We ran LDA on a sheet of ordered In0.5Ga0.5Se in R3m, #160 (4 monolayers) and found that its cleaving energy is 0.2 J/m^2.
When a sheet of CdHfCl6 (cadmium hafnium chloride) in R3, #146 (1-layer-thick film) is calculated with MACE-MPA-0+D3(BJ) (machine-learned potential), the cleaving energy is 0.2 J/m^2.
When a sheet of CdCl2-type cobalt(II) chloride in R-3m, #166 (4 monolayers) is calculated with r2SCAN+rVV10, the cleaving energy is 0.2 J/m^2.
We ran PBE+D3(BJ) on a sheet of ordered Hf0.5Zr0.5S2 in C2/m, #12 (2 monolayers) and found that its cleaving energy is 0.4 J/m^2.